compound; symmetry; theory; remark; result
Ti4WC5; R-3m; r2SCAN; -; "conventional cell volume (hexagonal axes) 304.8 Å³; number of formula units Z 3"
CrIr3; P2/m; SevenNet-l3i5 (machine-learned potential); not the ground state; "volume of the conventional unit cell 55.89 Å³; number of atoms in the cell 4"
TiHfCN; I-4m2; HISS; -; "volume of the unit cell (Z = 4) 173.8 Å³; volume per atom 10.86 Å³"
NaGaGeSi2As2; R3m; r2SCAN+rVV10; -; "volume of the unit cell (hexagonal axes, Z = 3) 463.3 Å³; volume per atom 22.06 Å³"
GeO2; P-3m1; rVV10; -; "volume of the unit cell 33.90 Å³; number of formula units Z 1"
WRh3; P63/mmc; PBE; -; unit-cell volume (Z = 2) 115.3 Å³
Hf3GeO8; Pmm2; PBE; -; "conventional cell volume (Z = 1) 134.0 Å³; volume per atom 11.16 Å³"
BaCuSb; P63/mmc; r2SCAN; -; "unit cell volume 175.6 Å³; number of formula units Z 2"
Sr2Cd2P2Se; R-3m; r2SCAN; -; unit cell volume (hexagonal axes, 21 atoms) 544.1 Å³
TlInF3; C2/m; r2SCAN; -; "unit cell volume 370.1 Å³; number of formula units Z 4"
Mg2RuGa; P63/mmc; PET-OMAD-S (machine-learned potential); -; "unit cell volume 138.1 Å³; number of formula units Z 2"
Nb2BN; Cmcm; r2SCAN; -; "unit cell volume (Z = 4) 176.6 Å³; volume per atom 11.04 Å³"
TaMo2WSe8; Pmm2; rev-vdW-DF2; -; "cell volume V 250.0 Å³; number of atoms in the cell 12"
Y3LuO6; P3m1; optPBE-vdW; -; cell volume (Z = 1) 136.4 Å³
Mn4As2S; I-4m2; r2SCAN; -; "cell volume V (14 atoms) 291.1 Å³; volume per atom 20.79 Å³"
Ho5O7Cl; R-3m; r2SCAN+D4; -; unit-cell volume (hexagonal axes, Z = 6) 1122 Å³
RbNa2TeH; P4/mmm; HSE06; -; "conventional cell volume 135.2 Å³; number of formula units Z 1"
Mn3Pd5; P2/m; PBEsol; -; "unit cell volume 113.1 Å³; number of atoms in the cell 8"
Cd2SnSe2S2; P1; PBEsol; -; "conventional cell volume 183.7 Å³; number of atoms in the cell 7; volume per atom 26.25 Å³"
InF; P4/nmm; r2SCAN+rVV10; -; cell volume V (Z = 2) 74.24 Å³
UCoAs2; P4/nmm; r2SCAN; -; "unit cell volume 145.0 Å³; number of formula units Z 2; volume per atom 18.12 Å³"
V2Mo3O14; P1; r2SCAN+U; -; unit cell volume (Z = 4) 999.4 Å³
CeSi; Cmcm; PBE; -; unit cell volume (8 atoms) 187.8 Å³
TiPtSi; Pnma; PBE; -; cell volume V (12 atoms) 179.8 Å³